{"compound": "GeSb4S7", "space_group": "P21/m", "system": "V(S) defect, 2e Wyckoff site, (x, y, z) = (0.54, 0.25, 0.32)", "method": "DFT-HSE06", "remark": "further charges may be stable", "(+2/-2) defect level above the top of the valence band [eV]": 1.07, "(+2/-2) defect level below the bottom of the conduction band [eV]": 0.56}
{"compound": "cubic GaAs", "system": "Si(As)–V(Ga) complex", "method": "DFT-r2SCAN", "remark": "Si_As–v_Ga can rearrange into a lower defect", "(-2/-3) defect level above the top of the valence band [eV]": 0.89}
{"compound": "Ga2TeSe2", "space_group": "I41md", "system": "V(Se) defect", "method": "DD-RSH-CAM", "(+2/0) defect level above the top of the valence band [eV]": 0.70, "(+2/0) defect level below the bottom of the conduction band [eV]": 2.25, "(0/-1) defect level above the top of the valence band [eV]": 2.08, "(0/-1) defect level below the bottom of the conduction band [eV]": 0.87, "(-1/-2) defect level above the top of the valence band [eV]": 2.11, "(-1/-2) defect level below the bottom of the conduction band [eV]": 0.84}
{"compound": "ordered AgIn0.5Al0.5Se2", "space_group": "I-4", "system": "Cr(In) defect", "method": "DFT-HSE06", "(+1/0) defect level above the top of the valence band [eV]": 0.14, "(+1/0) defect level below the bottom of the conduction band [eV]": 1.47, "(0/-1) defect level above the top of the valence band [eV]": 0.95, "(0/-1) defect level below the bottom of the conduction band [eV]": 0.65}
{"compound": "BaSi7N10", "space_group": "Pc", "system": "K(Ba) defect", "method": "DFT-HSE06", "remark": "further charges may be stable", "(0/-1) defect level above the top of the valence band [eV]": 0.66, "(0/-1) defect level below the bottom of the conduction band [eV]": 4.61}
{"compound": "Zn4O(AsO4)2", "space_group": "P21/c", "system": "O vacancy, site 4e at 0.49 0.17 0.01", "method": "DD-RSH-CAM", "remark": "further charges may be stable", "(+2/0) defect level above the top of the valence band [eV]": 4.31, "(+2/0) defect level below the bottom of the conduction band [eV]": 1.41}
{"compound": "alpha-Al2O3", "space_group": "R-3c", "system": "Ga(Al)–Si(Al) complex", "method": "DFT-HSE06", "(+1/-1) defect level above the top of the valence band [eV]": 6.97, "(+1/-1) defect level below the bottom of the conduction band [eV]": 1.14}
{"compound": "CuBO2", "space_group": "I-42d", "system": "V(Cu) defect", "method": "r²SCAN with HSE06 band edges", "remark": "further charges may be stable; Its formation energy is below zero at every Fermi level, so either the crystal takes up this defect in bulk, or a competing phase that would limit it isn't listed", "(0/-1) defect level above the top of the valence band [eV]": 1.11, "(0/-1) defect level below the bottom of the conduction band [eV]": 1.80}
{"compound": "C", "space_group": "Fd-3m", "system": "Al on C's site next to O on C's site", "method": "DFT-r2SCAN", "remark": "Al_C–O_C(-3) may not be converged; at or just beyond a band edge in HSE06", "(-2/-3) defect level above the top of the valence band [eV]": 4.82}
{"compound": "ZnSiAsP", "space_group": "Cc", "system": "O on P's site", "method": "DFT-HSE06", "(+1/-1) defect level above the top of the valence band [eV]": 1.22, "(+1/-1) defect level below the bottom of the conduction band [eV]": 0.59}
{"compound": "c-BAs", "system": "As(B)–V(B) complex", "method": "DFT-HSE06", "(+1/0) defect level above the top of the valence band [eV]": 0.30, "(+1/0) defect level below the bottom of the conduction band [eV]": 1.53, "(0/-1) defect level above the top of the valence band [eV]": 0.74, "(0/-1) defect level below the bottom of the conduction band [eV]": 1.09}
{"compound": "ordered Hg0.4Cd0.4Zn0.2Te", "space_group": "I-4m2", "system": "V(Te) defect, Wyckoff 2c, x = 0, y = 0.5, z = 0.25", "method": "r²SCAN+rVV10 with HSE06 band edges", "remark": "further charges may be stable", "(+2/0) defect level above the top of the valence band [eV]": 0.33, "(+2/0) defect level below the bottom of the conduction band [eV]": 0.55}
{"compound": "GaAlF6", "space_group": "R-3", "system": "interstitial F", "method": "DFT-HSE06", "(+1/0) defect level above the top of the valence band [eV]": 1.12, "(+1/0) defect level below the bottom of the conduction band [eV]": 7.80, "(0/-1) defect level above the top of the valence band [eV]": 4.16, "(0/-1) defect level below the bottom of the conduction band [eV]": 4.77}
{"compound": "InSiSe3", "space_group": "C2/m", "system": "Br(Se) defect, 4i site at (0.31, 0, 0.39)", "method": "DD-RSH-CAM", "(+1/-1) defect level above the top of the valence band [eV]": 1.20, "(+1/-1) defect level below the bottom of the conduction band [eV]": 0.24}
{"compound": "Nb2Pd3Se8", "space_group": "Pbam", "system": "N(Se) defect, on the 4g position, fractional coordinates 0.03, 0.84, 0", "method": "DFT-HSE06", "(+1/-1) defect level above the top of the valence band [eV]": 0.42, "(+1/-1) defect level below the bottom of the conduction band [eV]": 0.58}
{"compound": "AgBi2InS5", "space_group": "Cmc21", "system": "Bi vacancy, site 4a at 0 0.35 0.28", "method": "DFT-HSE06", "remark": "further charges may be stable", "(+1/-1) defect level above the top of the valence band [eV]": 0.61, "(+1/-1) defect level below the bottom of the conduction band [eV]": 1.25, "(-1/-3) defect level above the top of the valence band [eV]": 0.80, "(-1/-3) defect level below the bottom of the conduction band [eV]": 1.06}